First-principles data

Q: What does PBE give for DyMg3 (P63/mmc)?
A: The volume of the conventional unit cell is 200.3 Å³, the number of atoms in the cell is 8 and the volume per atom is 25.04 Å³.

Q: What does MACE-MPA-0 (machine-learned potential) give for Sc2HfAlN (P4/mmm)?
A: The unit cell volume is 84.63 Å³, the number of atoms in the cell is 5 and the volume per atom is 16.93 Å³.

Task: estimate the LAK result for Bi2Ga4O9 (Pbam).
Answer: volume of the conventional unit cell (30 atoms) 404.1 Å³

Task: estimate the SevenNet-0 (machine-learned potential) result for La2Mo2C3 (C2/m).
Answer: volume of the unit cell (14 atoms) 231.3 Å³

Q: What does HSE06 give for Sn2PbSi (I-42d)?
A: The volume of the conventional unit cell (16 atoms) is 512.4 Å³ and the volume per atom is 32.03 Å³.

Q: What does r2SCAN give for ScHf2Sn (Cmcm)?
A: The cell volume V is 348.8 Å³ and the number of formula units Z is 4.

Task: estimate the r2SCAN result for V5Be2B4 (Immm).
Answer: unit cell volume 205.3 Å³ and number of formula units Z 2

Q: What does r2SCAN give for Ca2Pd2Zn (Immm)?
A: The unit cell volume (10 atoms) is 212.1 Å³ and the volume per atom is 21.21 Å³.

Task: estimate the MACE-MPA-0 (machine-learned potential) result for rutile niobium dioxide.
Answer: volume of the unit cell 73.36 Å³ and number of formula units Z 2

Q: What does PBEsol give for Gd3YO4F4 (Cm)?
A: The unit cell volume (24 atoms) is 321.6 Å³.

Q: What does optB88-vdW give for selenium (P3121)?
A: The unit-cell volume (3 atoms) is 80.58 Å³.

Q: What does SevenNet-l3i5 (machine-learned potential) give for FeCo2Ni2 (R-3m)?
A: The conventional cell volume (hexagonal axes) is 165.6 Å³ and the number of formula units Z is 3.

Task: estimate the HSE06 result for Ta3Mo13 (Pm-3m).
Answer: unit-cell volume 252.6 Å³ and number of atoms in the cell 16

Task: estimate the MACE-MPA-0 (machine-learned potential) result for Sn6AsTe3S2 (C2/m).
Answer: unit cell volume (Z = 2) 687.5 Å³

Task: estimate the r2SCAN result for FeRh4Al5 (P4/mmm).
Answer: volume of the unit cell 128.4 Å³ and number of atoms in the cell 10

Task: estimate the PBEsol result for rutile chromium dioxide (remark: not the ground state).
Answer: unit cell volume 55.79 Å³, number of formula units Z 2 and volume per atom 9.299 Å³